Computed values

CuInRb<sub>2</sub>Cl<sub>6</sub> in Fm-3m, #225 | MACE-MPA-0 (machine-learned potential) | cell volume V (40 atoms) 1079 Å³
MoW<sub>2</sub>TaSi<sub>8</sub> in Cmmm, #65 | HSE | cell volume V 326.1 Å³ | number of atoms in the cell 24 | volume per atom 13.59 Å³
LiCs<sub>2</sub>PO<sub>4</sub> in Cmc2<sub>1</sub>, #36 | r²SCAN | cell volume V 567.0 Å³ | number of atoms in the cell 32
Ge<sub>2</sub>Si in C2/m, #12 | Tersoff (force field) | cell volume V (Z = 4) 260.5 Å³
Sn<sub>2</sub>AcKSe<sub>4</sub> in I4/mmm, #139 | r²SCAN | cell volume V 484.1 Å³ | number of atoms in the cell 16
TiTe<sub>2</sub>O<sub>6</sub> in P2<sub>1</sub>, #4 | r2SCAN+rVV10 | cell volume V 250.9 Å³ | number of formula units Z 2
cobalt in Fm-3m, #225 | GGA-PBEsol | cell volume V 41.58 Å³ | number of atoms in the cell 4
Ta5Pd in P4/mmm | GGA-PBEsol | cell volume V 103.2 Å³ | number of atoms in the cell 6
Al<sub>3</sub>In<sub>2</sub>AsSb<sub>4</sub> in R3m, #160 | r²SCAN | cell volume V (hexagonal axes) 909.0 Å³ | number of formula units Z 3 | volume per atom 30.30 Å³
SnSr<sub>4</sub>Te<sub>5</sub> in C2/m, #12 | r2SCAN+rVV10 | cell volume V 723.6 Å³ | number of formula units Z 2 | volume per atom 36.18 Å³
niningerite (magnesium sulfide) | LDA | cell volume V (8 atoms) 135.0 Å³ | volume per atom 16.87 Å³
RuRh4Ti5 in P4/mmm | r2SCAN+rVV10 | cell volume V (Z = 1) 145.4 Å³
PaNi2Al3 in P6/mmm | r²SCAN | cell volume V (6 atoms) 93.00 Å³
Nb<sub>2</sub>Mg<sub>2</sub>Se<sub>7</sub> in C2/m, #12 | GGA-PBEsol | cell volume V 606.3 Å³ | number of formula units Z 2
NbPbNO<sub>2</sub> in I4cm, #108 | HISS | cell volume V (20 atoms) 279.3 Å³
LaLuO3 in R-3 | HSE | cell volume V (hexagonal axes) 467.4 Å³ | number of atoms in the cell 30
lithium calcium germanate in I-42m, #121 | SevenNet-l3i5 (machine-learned potential) | cell volume V 181.6 Å³ | number of formula units Z 2 | volume per atom 11.35 Å³
γ-germanium nitride | MACE-MPA-0 (machine-learned potential) | cell volume V (56 atoms) 576.4 Å³
Ca<sub>5</sub>As<sub>5</sub>P<sub>3</sub> in Cm, #8 | optPBE-vdW | cell volume V (26 atoms) 642.3 Å³
Nb<sub>3</sub>ZnNaO<sub>9</sub> in R-3, #148 | r²SCAN | cell volume V (hexagonal axes) 1005 Å³ | number of formula units Z 6 | volume per atom 11.96 Å³
CeSbSe in P4/nmm, #129 | r²SCAN | cell volume V 164.6 Å³ | number of atoms in the cell 6
CoLa<sub>2</sub>Si in R3m, #160 | GGA-PBEsol | cell volume V (hexagonal axes, 12 atoms) 320.3 Å³
PuYAs<sub>2</sub> in R-3m, #166 | r²SCAN | cell volume V (hexagonal axes, Z = 3) 306.8 Å³
ordered Ga<sub>0.5</sub>Al<sub>0.5</sub>P<sub>0.25</sub>As<sub>0.75</sub> in Cm, #8 | GGA-PBEsol | cell volume V 353.7 Å³ | number of atoms in the cell 16 | volume per atom 22.11 Å³